DFT results

crystal & space group & system & theory & remark & result \\
\hline
C$_{14}$H$_{14}$ClN$_3$O & P-1 & - & r2SCAN+rVV10 & - & field gradient Vzz (O) -12.5 ×10²¹ V/m²; field gradient's asymmetry (O) 0.77; quadrupole coupling size (O) 7.76 MHz; highest NQR line (O) 2.13 MHz; field gradient Vzz (Cl) 34.8 ×10²¹ V/m²; field gradient's asymmetry (Cl) 0.09 \\
As$_2$Co$_3$Sc & C2/m & - & r²SCAN & - & plasma frequency 2.04 eV; rms Fermi velocity 1.96 ×10⁵ m/s; resistivity times mean free path 25.2 ×10⁻¹⁶ Ω m²; lowest plasma frequency 1.24 eV; highest plasma frequency 2.51 eV; resistivity times mean free path along best axis 17.2 ×10⁻¹⁶ Ω m² \\
IrRuZnZr & Pmmm & - & r²SCAN & - & bulk modulus 206 GPa \\
Mo$_8$Ta$_3$W & Immm & - & r²SCAN & - & volume 16.2 Å³/atom \\
amorphous lanthanum-oxygen (40 at.% La and 60 at.% O) & - & C interstitial, mean over sites & HSE06 & this method missed its lab check; a learned potential made the glass; often inside a band & vertical level above valence band (charge +2 to +3) -0.07 eV; vertical level below conduction band (charge +2 to +3) 4.86 eV \\
Re$_2$P on gallium nitride (10-10) & - & - & r²SCAN & - & interface energy 1.94 J/m² \\
O$_2$Zr & P4$_2$/nmc & Cu atom occupying a Zr lattice site & r2SCAN with HSE06 band edges & - & transition level above valence band (+2/+1) 1.30 eV; transition level below conduction band (+2/+1) 4.41 eV; transition level above valence band (+1/-1) 1.47 eV; transition level below conduction band (+1/-1) 4.23 eV \\
C$_3$Sc$_4$ & I-43d & - & SevenNet-l3i5 (machine-learned potential) & - & lowest optical phonon at the zone centre (negative if imaginary) 174.6 cm⁻¹ \\
NiPO4 & Pnma & - & r2SCAN+U & - & net moment 0.17 μB/atom \\
GaAlTe2 & P-6m2 & - & r2SCAN and r2SCAN+rVV10 & - & electronic permittivity 7.79; ionic permittivity 1.56; refractive index 2.79; birefringence 0.393; reflectance below the gap 0.223; electronic polarisability 20.4 Å³ per formula unit \\
LuPd2Sn & Fm-3m & - & r²SCAN & - & highest mode slope 2.1 cm-1/GPa; highest mode Gruneisen parameter 2.00; least Gruneisen parameter of modes from 50 cm-1 2.0; bulk modulus 128 GPa \\
ilmenite-type GeO$_3$Zn & R-3 & - & SevenNet-0 (machine-learned potential) & - & volume 10.4 Å³/atom \\
AuZn$_5$ & P-62m & - & PBEsol & doubtful: two programs disagree under PBEsol & refractive index at 193 nm 0.518 \\
CsH$_5$O$_{12}$P$_3$Re & P-1 & - & r2SCAN and HSE06 & - & static permittivity 6.2 \\
AlCuSm & P-62m & - & r²SCAN & - & states at the Fermi level per eV per atom of its element (Sm 5d) 0.98; states at the Fermi level per eV per atom of its element (Cu 3d) 0.099; states at the Fermi level per eV per atom of its element (Al 3p) 0.52 \\
K$_4$O$_{12}$Pa$_3$Sn & Im-3m & - & r²SCAN & - & mean Bader basin volume (K) 18.3 Å³; mean Bader basin volume (Pa) 15.4 Å³; mean Bader basin volume (Sn) 10.6 Å³; mean Bader basin volume (O) 15.5 Å³ \\
Au$_2$BaGeSSe$_3$ & P1 & - & r2SCAN and r2SCAN+rVV10 & - & electronic permittivity 7.08; ionic permittivity 5.65; refractive index 2.66; birefringence 0.341; reflectance below the gap 0.206; electronic polarisability 34.3 Å³ per formula unit \\
α-quartz-type AsGaO$_4$ & P3$_1$21 & - & r²SCAN & - & electron Frohlich coupling 1.80; electron polaron binding 115 meV; electron polaron mass 0.60 m_e; mean longitudinal polar phonon 62 meV \\
O$_4$SeTe & Cc & Sb atom occupying a Te lattice site, in the growth that favours it most & r2SCAN with HSE06 band edges & further charges may be stable & formation energy with Fermi level at valence band top (charge +1) -0.44 eV; formation energy with Fermi level at valence band top (charge -1) 2.39 eV \\
ilmenite FeO$_3$Ti & - & on the r2SCAN+U structure & r2SCAN0 & - & calculated least direct gap 3.54 eV \\
BaFS$_2$Sc & P4/mmm & - & r²SCAN & - & elastic constant (C11) 148 GPa; elastic constant (C12) 41.3 GPa; elastic constant (C13) 34.7 GPa; elastic constant (C33) 165 GPa; elastic constant (C44) 42.3 GPa; elastic constant (C66) 43.0 GPa \\
AsS$_2$Sc & P1 & - & r²SCAN & - & static permittivity 12.3 \\
AgBPt$_3$ & Imm2 & - & r²SCAN & - & reflectance (450 nm) 49 %; reflectance (550 nm) 57 %; reflectance (633 nm) 60 %; reflectance (650 nm) 61 % \\
alpha-PbO & P4/nmm & F on O's site & HSE06 & further charges may be stable & transition level above valence band (+1/0) 1.94 eV; transition level below conduction band (+1/0) 0.02 eV \\
Ba$_3$Hf$_2$MnO$_9$ & P-3m1 & - & r2SCAN+U & - & highest phonon frequency 796 cm-1; highest longitudinal phonon frequency at gamma 796 cm-1; mean phonon frequency 303 cm-1; Debye temperature of the mean phonon frequency 582 K; widest phonon gap 77 cm-1; zero point energy 56.4 meV/atom \\
lanthanum tantalate (001) covered by copper(110) & - & - & r2SCAN+rVV10 & this method failed a lab check: work of separation & work of separation 1.00 J/m² \\
CdCl$_6$CsIn & P312 & on the lattice of CsGaCdCl6 & PBEsol & - & shear modulus (Hill average) 6.10 GPa; Young's modulus (Hill average) 16.80 GPa; elastic constant C11 35.13 GPa; elastic constant C12 21.04 GPa; elastic constant C13 18.54 GPa \\
CaGa$_4$O$_7$ & C2/c & +0.8% uniaxial strain along [100] & HSE06 & - & calculated smallest direct gap 4.443 eV \\
GeO$_5$Sr$_3$ & P4/ncc & Sr monovacancy, site 8f at 0.06 0.94 0.25, in the growth that favours it most & r2SCAN with HSE06 band edges & - & formation energy with Fermi level at valence band top (charge 0) 3.77 eV; formation energy with Fermi level at valence band top (charge -1) 3.89 eV; formation energy with Fermi level at valence band top (charge -2) 5.20 eV \\
Al$_2$MoPt & P4/mmm & - & PBEsol & - & lowest optical phonon at the zone centre (negative if imaginary) 110.8 cm⁻¹; resistivity from phonons at 300 K (in the basal plane) 21.57 μΩ cm; resistivity from phonons at 300 K (along c) 27.81 μΩ cm; electron-phonon coupling constant λ 0.449; electrons' mean free path at 300 K 6.718 nm \\
ordered ZnI$_{2.5}$Cl$_{0.5}$ & C2 & - & r2SCANh & - & electronic permittivity 4.04; lowest optical vibration at Γ 34 cm⁻¹; highest vibration at Γ, with the longitudinal shift 285 cm⁻¹ \\
aluminum nitride (0001)A covered by indium monosulfide (101) & - & - & r2SCAN+rVV10 with HSE06 band edges & - & valence offset (film less substrate) 1.47 eV; conduction offset (film less substrate) -2.28 eV \\